{"formula": "MgCd3STe3", "sg": "Pm", "xc": "HSE06 hybrid DFT", "cell volume [Å³]": 257.3, "number of formula units Z": 1, "volume per atom [Å³]": 32.16}
{"formula": "TaVGe2Si2", "sg": "Amm2", "xc": "r2SCAN+SOC", "cell volume (12 atoms) [Å³]": 174.0}
{"formula": "alpha-WB", "sg": "I41/amd", "xc": "MACE-MPA-0 (machine-learned potential)", "cell volume [Å³]": 167.5, "number of formula units Z": 8}
{"formula": "Au2S3", "sg": "Fdd2", "xc": "SevenNet-l3i5 (machine-learned potential)", "cell volume (Z = 8) [Å³]": 887.4}